r2SCAN+rVV10 gives Tl3NpBr7 [Cm, #8] an effective density of valence states at 300 K of 1.2e+20 per cm³, a distance to the next valence band of its spin of 0.01 eV and a distance to the valence top of the other spin of 0.10 eV.
r2SCAN+rVV10 gives C32H24N2O14Rh2 [P-1] an effective density of valence states at 300 K of 4.7e+20 per cm³, a distance to the next valence band of its spin of 0.01 eV and a distance to the valence top of the other spin of 0.00 eV.
r2SCAN+rVV10 gives C8H8EuNO9 [P-1] an effective density of valence states at 300 K of 5.4e+20 per cm³, a distance to the next valence band of its spin of 0.02 eV and a distance to the valence top of the other spin of 0.05 eV.
r2SCAN meta-GGA gives Pb2GdTaO6 [C2/m, #12] an effective density of valence states at 300 K of 3.2e+19 per cm³, a distance to the next valence band of its spin of 0.56 eV and a distance to the valence top of the other spin of 0.02 eV.
r2SCAN+U predicts that Ba2CrAmO6 [Fm-3m, #225] has an effective density of valence states at 300 K of 4.8e+20 per cm³, a distance to the next valence band of its spin of 0.00 eV and a distance to the valence top of the other spin of 0.16 eV.
r2SCAN meta-GGA predicts that CmSiBO5 [P3_1, #144] has an effective density of valence states at 300 K of 3.6e+20 per cm³, a distance to the next valence band of its spin of 0.01 eV and a distance to the valence top of the other spin of 0.04 eV.
r2SCAN+U predicts that Cs2Ce3Br8 [P-1, #2] has an effective density of valence states at 300 K of 2.1e+20 per cm³ and a distance to the next valence band of its spin of 0.24 eV.
r2SCAN+U predicts that CsMnF4·2H2O [C2/c] has an effective density of valence states at 300 K of 5.8e+20 per cm³, a distance to the next valence band of its spin of 0.00 eV and a distance to the valence top of the other spin of 1.65 eV.
r2SCAN+rVV10 gives C9H10HoNO9 [P-1, #2] an effective density of valence states at 300 K of 1.7e+21 per cm³ and a distance to the next valence band of 0.09 eV.
r2SCAN meta-GGA gives K3EuF7 [Cm] an effective density of valence states at 300 K of 1.2e+21 per cm³, a distance to the next valence band of its spin of 0.01 eV and a distance to the valence top of the other spin of 0.10 eV.
r2SCAN+U predicts that MgMn2F6 [R-3, #148] has an effective density of valence states at 300 K of 2.2e+21 per cm³, a distance to the next valence band of its spin of 0.00 eV and a distance to the valence top of the other spin of 2.87 eV.
r2SCAN+U gives HgMnTeO6 [P312, #149] an effective density of valence states at 300 K of 1e+20 per cm³, a distance to the next valence band of its spin of 0.17 eV and a distance to the valence top of the other spin of 0.05 eV.